First-principles data

Q: What does r2SCAN+U+rVV10 give for MnN2H6I2 [No. 12]?
A: The electrons per atom (filled shells, Mn 3d) is 5.2, the band centre from the valence band top (filled shells, Mn 3d) is -3.35 eV, the electrons per atom (filled shells, N 2p) is 4.4, the band centre from the valence band top (filled shells, N 2p) is -6.27 eV, the electrons per atom (filled shells, H 1s) is 0.5 and the band centre from the valence band top (filled shells, H 1s) is -7.47 eV.

Q: What does r2SCAN give for IrCoNbMg [No. 216]?
A: The electrons per atom (filled shells, Nb 4d) is 4.4, the band centre from the Fermi level (filled shells, Nb 4d) is -3.10 eV, the electrons per atom (filled shells, Co 3d) is 7.8, the band centre from the Fermi level (filled shells, Co 3d) is -2.31 eV, the electrons per atom (filled shells, Ir 5d) is 8.1 and the band centre from the Fermi level (filled shells, Ir 5d) is -3.44 eV.

Q: What does r2SCAN give for ZnCu2Zr [No. 194]?
A: The electrons per atom (filled shells, Zr 4d) is 3.5, the band centre from the Fermi level (filled shells, Zr 4d) is -2.18 eV, the electrons per atom (filled shells, Cu 3d) is 9.7, the band centre from the Fermi level (filled shells, Cu 3d) is -3.46 eV, the electrons per atom (filled shells, Zn 3d) is 10 and the band centre from the Fermi level (filled shells, Zn 3d) is -7.26 eV.

Q: What does r2SCAN give for Ga2Sr3Ge4 [No. 12]?
A: The electrons per atom (filled shells, Ga 4s) is 1.1, the band centre from the Fermi level (filled shells, Ga 4s) is -6.89 eV, the electrons per atom (filled shells, Ga 4p) is 2.1, the band centre from the Fermi level (filled shells, Ga 4p) is -4.00 eV, the electrons per atom (filled shells, Ge 4s) is 1.5 and the band centre from the Fermi level (filled shells, Ge 4s) is -8.46 eV.

Task: estimate the r2SCAN result for Ta2Cr3Ga [R-3m].
Answer: electrons per atom (filled shells, Ta 5d) 4.0, band centre from the Fermi level (filled shells, Ta 5d) -2.05 eV, electrons per atom (filled shells, Cr 3d) 5.2, band centre from the Fermi level (filled shells, Cr 3d) -1.83 eV, electrons per atom (filled shells, Ga 4s) 1.0 and band centre from the Fermi level (filled shells, Ga 4s) -7.76 eV

Task: estimate the r2SCAN result for In8RuY2 [No. 123].
Answer: electrons per atom (filled shells, In 5p) 1.9 and band centre from the Fermi level (filled shells, In 5p) -3.19 eV

Q: What does r2SCAN give for InRh4Y3 [No. 166]?
A: The electrons per atom (filled shells, In 5p) is 2.1 and the band centre from the Fermi level (filled shells, In 5p) is -3.29 eV.

Q: What does r2SCAN give for Rh3Se2 [No. 15]?
A: The electrons per atom (filled shells, Rh 4d) is 8.2, the band centre from the Fermi level (filled shells, Rh 4d) is -2.57 eV, the electrons per atom (filled shells, Se 4p) is 4.1 and the band centre from the Fermi level (filled shells, Se 4p) is -5.25 eV.

Task: estimate the r2SCAN result for CsRb2KTe2O6 [No. 150].
Answer: electrons per atom (filled shells, Te 5s) 1.2, band centre from the valence band top (filled shells, Te 5s) -7.93 eV, electrons per atom (filled shells, Te 5p) 2.1, band centre from the valence band top (filled shells, Te 5p) -3.42 eV, electrons per atom (filled shells, O 2p) 5.1 and band centre from the valence band top (filled shells, O 2p) -1.49 eV

Task: estimate the r2SCAN result for Al2CuNi5 [No. 139].
Answer: electrons per atom (filled shells, Ni 3d) 8.9, band centre from the Fermi level (filled shells, Ni 3d) -1.86 eV, electrons per atom (filled shells, Cu 3d) 9.7, band centre from the Fermi level (filled shells, Cu 3d) -3.32 eV, electrons per atom (filled shells, Al 3p) 2.4 and band centre from the Fermi level (filled shells, Al 3p) -4.32 eV

Q: What does r2SCAN give for Fe2Co5Ge [Pbam]?
A: The electrons per atom (filled shells, Fe 3d) is 6.7, the band centre from the Fermi level (filled shells, Fe 3d) is -3.25 eV, the electrons per atom (filled shells, Co 3d) is 7.8, the band centre from the Fermi level (filled shells, Co 3d) is -2.53 eV, the electrons per atom (filled shells, Ge 4s) is 1.5 and the band centre from the Fermi level (filled shells, Ge 4s) is -10.10 eV.

Q: What does r2SCAN+U give for MnCu2SbO4 [No. 164]?
A: The electrons per atom (filled shells, Sb 5p) is 1.4, the band centre from the Fermi level (filled shells, Sb 5p) is -6.33 eV, the electrons per atom (filled shells, O 2p) is 5.1 and the band centre from the Fermi level (filled shells, O 2p) is -4.77 eV.

Q: What does r2SCAN give for ferroelectric cesium dihydrogen arsenate?
A: The electrons per atom (filled shells, As 4p) is 1.2, the band centre from the valence band top (filled shells, As 4p) is -4.23 eV, the electrons per atom (filled shells, O 2p) is 5.0 and the band centre from the valence band top (filled shells, O 2p) is -2.05 eV.

Task: estimate the r2SCAN+U+rVV10 result for MnH10As4O16 [No. 2].
Answer: electrons per atom (filled shells, Mn 3d) 5.1, band centre from the valence band top (filled shells, Mn 3d) -1.91 eV, electrons per atom (filled shells, H 1s) 0.3, band centre from the valence band top (filled shells, H 1s) -8.33 eV, electrons per atom (filled shells, As 4s) 0.6 and band centre from the valence band top (filled shells, As 4s) -10.78 eV

Task: estimate the r2SCAN result for SnGaPd [No. 62].
Answer: electrons per atom (filled shells, Pd 4d) 9.3, band centre from the Fermi level (filled shells, Pd 4d) -3.47 eV, electrons per atom (filled shells, Ga 4s) 1.3, band centre from the Fermi level (filled shells, Ga 4s) -5.93 eV, electrons per atom (filled shells, Ga 4p) 1.9 and band centre from the Fermi level (filled shells, Ga 4p) -3.68 eV

Q: What does r2SCAN give for PdAmI4O12 [No. 1]?
A: The electrons per atom (filled shells, Pd 4d) is 8.8, the band centre from the valence band top (filled shells, Pd 4d) is -1.74 eV, the electrons per atom (filled shells, Am 6d) is 1.0, the band centre from the valence band top (filled shells, Am 6d) is -5.62 eV, the electrons per atom (filled shells, Am 5f) is 6.3 and the band centre from the valence band top (filled shells, Am 5f) is -0.88 eV.